Computed values

YFe2Si2B (P4/mmm) | DFT-r2SCAN | bulk modulus 147 GPa
SrGeO3 (P-1), C on O's site, site 2i at 0.31 0.63 0.67 | r2SCAN with HSE06 band edges (remark: further charges may be stable) | zero phonon line (hole capture at charge +1) 2.87 eV | relaxation energy (hole capture at charge +1) 1.25 eV | mean phonon energy (hole capture at charge +1) 60 meV | classical barrier to nonradiative capture (hole capture at charge +1) 0.52 eV | emission peak if radiative (hole capture at charge +1) 1.62 eV | emission width at 300 K (hole capture at charge +1) 0.71 eV
α-quartz GeO2 (No. 152) | DFT-r2SCAN (remark: with most of the surface rearranged) | elongation of the equilibrium shape 1 | sphericity of the equilibrium shape 0.91
Cr1 O12 W3 (No. 1) | r2SCAN+SOC | undoped Seebeck coefficient with scattering by density of states (900 K) 583 μV/K
VMoRh3 (C2/c) | DFT-r2SCAN | absorption of a small sphere in water (400 to 700 nm) 6.6 μm²/μm³ | absorption of a small sphere in water (700 to 1350 nm) 2.8 μm²/μm³
Ge1 S2 (No. 122) | DD-RSH-CAM | theoretical widest gap near the Fermi level 4.339 eV | theoretical gap between filled and empty levels 4.339 eV [experimental value: Ge1 S2 (phase not stated): band gap 3.4 eV]
Al2 Ba2 O5 (No. 74), chromium-on-aluminum substitution, at (0, 0.25, 0.07), Wyckoff 4e, for the growth condition that minimizes the defect's E_f | r2SCAN with HSE06 band edges (remark: The perfect crystal gains by a distortion that a defect or a carrier set off in another calculation, so it is probably unstable at 0 K, and these numbers are for the undistorted form) | formation energy with Fermi level at valence band top (charge +3) -3.19 eV | formation energy with Fermi level at valence band top (charge +2) -2.93 eV | formation energy with Fermi level at valence band top (charge +1) -1.44 eV | formation energy with Fermi level at valence band top (charge 0) 0.84 eV | formation energy with Fermi level at valence band top (charge -1) 3.83 eV | formation energy with Fermi level at valence band top (charge -2) 7.25 eV
Ba2 Ge1 Ir2 Si1 (No. 99) | r2SCAN+rVV10 | cohesive energy 5.49 eV/atom | density 7.54 g/cm³ | formation energy with spin-orbit coupling -0.715 eV/atom